Simulation summary

| crystal | space group | case | theory | remark | result |
|---|---|---|---|---|---|
| BiGaTeO6 | P312, No. 149 | N dopant on an O site | DD-RSH-CAM | - | transition level above valence band (0/-1) 1.87 eV; transition level below conduction band (0/-1) 2.56 eV |
| ThCuSi | P-6m2, No. 187 | - | DFT-r2SCAN | - | field gradient Vzz (Th) -6.86 ×10²¹ V/m²; field gradient's asymmetry (Th) 0.00; quadrupole coupling size (Th) 516 MHz; highest NQR line (Th) 155 MHz; field gradient Vzz (Cu) 4.65 ×10²¹ V/m²; field gradient's asymmetry (Cu) 0.00 |
| SmRh2Si2 | I4/mmm, No. 139 | - | DFT-r2SCAN | - | reflectance (450 nm) 37 %; reflectance (550 nm) 53 %; reflectance (633 nm) 55 %; reflectance (650 nm) 56 % |
| K2Te2O5 | P21/c, No. 14 | - | DFT-r2SCAN | - | volume 18 Å³ per atom |
| Ba4HfS6 | R-3c, No. 167 | - | r²SCAN+rVV10 | - | highest phonon frequency 328 cm-1; mean phonon frequency 158 cm-1; Debye temperature of the mean phonon frequency 303 K; widest phonon gap 24 cm-1; zero point energy 29.4 meV/atom; isochoric specific heat at 298 K 0.281 J/(g K) |
| Cd2Sn2S3Se | Cm, No. 8 | - | SevenNet-l3i5 (machine-learned potential) | - | energy of formation -0.5 eV per atom |
| HfTiS2Se2 | P2/m, No. 10 | 2D slab, 1 layer thick | r²SCAN+D3(BJ) | - | cleavage energy 0.4 J/m² |
| Mg4Te3S | Pmm2, No. 25 | - | r²SCAN and r²SCAN+rVV10 | signs depend on the cell's orientation | ions' part of the Pockels coefficient (r13) 0.38 pm/V; ions' part of the Pockels coefficient (r51) 0.50 pm/V; ions' part of the Pockels coefficient (r42) -0.51 pm/V; ions' part of the Pockels coefficient (r23) -0.69 pm/V; ions' part of the Pockels coefficient (r33) -0.08 pm/V |
| Ba2AuAl4Ge3 | P-4m2 | - | DFT-r2SCAN | - | states at the Fermi level 0.25 per eV per atom |
| Hf2Be17 | P63/mmc, No. 194 | - | DFT-r2SCAN | - | absorption of a small sphere in water (400 to 700 nm) 14 μm²/μm³; absorption of a small sphere in water (700 to 1350 nm) 5.5 μm²/μm³ |
| SbAs2P | R3m | - | r²SCAN+rVV10 | - | field gradient Vzz (Sb) -11.7 ×10²¹ V/m²; field gradient's asymmetry (Sb) 0.00; quadrupole coupling size (Sb) 153 MHz; highest NQR line (Sb) 46.0 MHz; field gradient Vzz (P) -1.71 ×10²¹ V/m²; field gradient's asymmetry (P) 0.00 |
| Rh2Sn on GaN(000-1) | - | - | r²SCAN with HSE06 band edges | this method failed its lab check | electron barrier 1.90 eV; hole barrier 1.25 eV |
| Tc(CO)3(OH)·H2O | I-4, No. 82 | - | r²SCAN+rVV10 | - | electron density of states mass 3.7 m_e; effective density of conduction states at 300 K 1.8e+20 per cm³; distance to the next conduction band 0.08 eV; hole density of states mass 27 m_e; effective density of valence states at 300 K 3.4e+21 per cm³; distance to the next valence band 0.00 eV |
| Sr2Cu2Zn(100) | Immm, No. 71 | 6.3 Å thin film | DFT-r2SCAN | - | density of states within about 0.2 eV of the Fermi level 0.635 states/eV per atom |
| AgPdPtO4 | Imma, No. 74 | - | r²SCAN shifted to the HSE06 gap | - | refractive index at long wavelengths 2.89; electronic permittivity 8.35; refractive index at 589 nm 4.01; birefringence at long wavelengths 0.210; birefringence at 589 nm 1.136; onset of direct absorption at 1 per μm 2.00 eV |
| CaCoN3 | C2/m, No. 12 | - | r²SCAN and HSE06 | - | electronic permittivity 6.52; ionic permittivity 4.48; refractive index 2.55; birefringence 1.485; reflectance below the gap 0.191; electronic polarisability 11.4 Å³ per formula unit |
| Pt2NiAl | Fm-3m, No. 225 | - | DFT-r2SCAN | - | theoretical band gap with spin-orbit coupling 0.00 eV |
| Ca3ScAlSb4 | R3c, No. 161 | - | DFT-r2SCAN | - | energy of formation -1.0 eV per atom |
| La2ScAlO6 | P21/c, No. 14 | - | DFT-r2SCAN | - | electron density of states mass 4.4 m_e; effective density of conduction states at 300 K 2.3e+20 per cm³; distance to the next conduction band 0.01 eV; hole mass 2.0 m_e; hole density of states mass 3.5 m_e; effective density of valence states at 300 K 1.7e+20 per cm³ |
| C2H10F10N2Np2 | C2/c | - | r²SCAN+rVV10 | - | other spins edge below the valence band top 2.63 eV; other spins edge above the conduction band bottom 0.95 eV |
| ScNi2Ir | P4/mmm, No. 123 | - | DFT-r2SCAN | - | mean interband ε2 from 800 to 2500 nm 37 |
| Y8Ti | - | (100) surface slab, around 10 Å thick, {110} surface in the parent cubic setting, substitutional Sc on the outermost Y sites | DFT-HSE06 | - | density of states within about 0.2 eV of the Fermi level 1.290 states/eV per atom |
| amorphous Ge44Te32Se24 (at.%) | - | - | r²SCAN+rVV10 | a learned potential made the glass | electronic dielectric constant 14.8; static dielectric constant 30.7 |
| ScSe (100)/Cu2SiS3 (010) interface | - | - | r²SCAN+rVV10 | - | shortest distance across 2.57 Å; interface dipole -1.30 eV |
| Mg2Rh3Sn | Cmmm | - | DFT-r2SCAN | - | states at Fermi level with spin-orbit coupling 0.26 per eV per atom |
| RbB5O6(OH)4·2H2O | Aea2 | - | r²SCAN+rVV10 | - | energy above hull 6 meV/atom; cohesive energy 5.19 eV/atom; density 2.03 g/cm³ |
| Ba2Ag5CmS6 | C2/m | - | DFT-r2SCAN | - | mean electron mass 0.69 electron masses |
| Ti2ZnGa3 | Cmmm | (131) surface | DFT-r2SCAN | - | surface energy 1.5 J/m² |
| Zr4CuGe | I422 | - | DFT-r2SCAN | - | mean Bader charge (Zr) 0.75 e; mean Bader charge (Cu) -1.28 e; mean Bader charge (Ge) -1.72 e |
| K2NiF4-type SrLaCoO4 | I4mm, No. 107 | temp. 300 K | r²SCAN+U | - | cubic forces at classical thermal displacements percent of harmonic 15; four phonon percent of heat carrying phonons scattering 5; tunnelling percent of conductivity 4 |
| NaLi2AcP2 | P-3m1, No. 164 | biaxially strained by -3% in the (0001) plane | DFT (LDA) | - | energy relative to the unstrained cell 15.25 meV/atom; mean in-plane stress, positive in tension -4.337 GPa |
| K2LiV5O14·5H2O | P-1 | - | DFT-r2SCAN | - | energy above hull 6 meV/atom; cohesive energy 4.74 eV/atom; density 2.77 g/cm³ |